Formula, Space group, Case, Method, Remark, Result
Co3Ni2, P4/mmm, -, r2SCAN meta-GGA, -, "relative change in magnetic moment per unit volumetric strain, (dM/M)/(dV/V) 0.49; bulk modulus under hydrostatic loading 217 GPa"
CdHg2ZnTeS3, Amm2, -, DFT (PBEsol), without LO-TO splitting, highest phonon wavenumber at q = 0 (without LO–TO splitting) 286 cm^-1
CsCe2US8, P-1, -, r²SCAN+rVV10, -, distance to the convex hull 121 meV per atom; cohesive energy Ec 4.96 eV per atom; volumetric mass density 4.41 g cm⁻³; formation energy per atom including spin-orbit coupling -1.634 eV per atom
GdZnAsO, P4/nmm, "As_Gd⁰, 32-atom simulation cell", DD-PBE0, -, computed widest gap in the density of states around EF 1.397 eV; computed energy separation between the highest filled and lowest empty states 1.397 eV; total magnetic moment per cell 49 Bohr magnetons; largest atomic spin magnetic moment 6.895 Bohr magnetons
Y3Co4, Immm, -, r2SCAN meta-GGA, -, enthalpy of formation -0.1 eV per atom
cobalt monoboride (CoB), I4_1/amd, "Ni_Co, 1-in-16 replacement", HSE06 hybrid DFT, -, "near-Fermi-level density of states (DOS, window half-width ≈ 0.4 eV) 0.271 states/eV per atom"
Ti2RhIrAs2, Pm, "Te_As, 1a site at (0.37, 0, 0.12)", r²SCAN with HSE06 band edges, further charges may be stable, transition level ε(0/+1) measured from the VBM 1.71 eV; transition level ε(0/+1) measured down from the CBM 0.01 eV
MoPt2-type VPt2, Immm, "Pt and V on each other's sites, charge: 0", r2SCAN meta-GGA, -, energy required to interchange two atoms on nearby lattice sites 1.21 eV
hexagonal niobium nitride (10-11) deposited on hexagonal lead iodide (0001) [4H polytype], -, -, r²SCAN+rVV10 with HSE06 band edges, this method failed a lab check: a barrier's change between two metals on one substrate, ΦBp 1.73 eV
LiLa4AuO8, Cmmm, -, r2SCAN meta-GGA, -, Fröhlich polaron coupling constant for holes 6.69; mean LO phonon frequency ωLO 57 meV
C16H19BrO3, P-1, -, r²SCAN+rVV10, -, distance to the convex hull 158 meV per atom; cohesive energy Ec 4.77 eV per atom; volumetric mass density 1.61 g cm⁻³
chromium dinitride (CrN2), P-6m2, -, HSE06 with spin–orbit coupling, -, intrinsic thermopower at 300 K with a scattering rate proportional to the density of states 585 μV/K; intrinsic thermopower at 600 K with a scattering rate proportional to the density of states 300 μV/K; intrinsic thermopower at 900 K with a scattering rate proportional to the density of states 204 μV/K
CoGeS, P21/c, "(001) surface, ending in Ge over S, from the bulk band edges", r2SCAN meta-GGA, -, CBM depth below vacuum 4.7 eV
CoAl3, P6_3/mmc, -, r2SCAN meta-GGA, -, absorptive part of the interband relative permittivity at 0.5 eV 7.9; absorptive part of the interband relative permittivity at 0.75 eV 8.4; absorptive part of the interband relative permittivity at 1 eV 5.0; absorptive part of the interband relative permittivity at 1.25 eV 5.3; absorptive part of the interband relative permittivity at 1.5 eV 10; absorptive part of the interband relative permittivity at 2 eV 21
MnSc2HfSe6, P2/c, -, r²SCAN+rVV10, -, volumetric mass density 5.60 g cm⁻³; E_hull (compound itself excluded from the hull) 19 meV per atom; cohesive energy Ec 5.10 eV per atom
C14N4Cl4F6, P-1, -, r²SCAN+rVV10, -, nearest-neighbour bond length d(C–F) 1.33 Å; nearest-neighbour bond length d(C–N) 1.33 Å; dNN(C–C) 1.38 Å; nearest-neighbour bond length d(C–Cl) 1.70 Å